Simulation summary

Q: What does r2SCAN meta-GGA give for GdNi2Si2 [I4/mmm]?
A: The relative change in magnetic moment per unit volumetric strain, (dM/M)/(dV/V) is 0.04 and the modulus of hydrostatic compression is 142 GPa.